Simulation summary

According to r2SCAN meta-GGA, BaPt2Al2 (space group I4/mmm) has a volume of the conventional unit cell of 216.5 Å³ and a number of atoms in the cell of 10.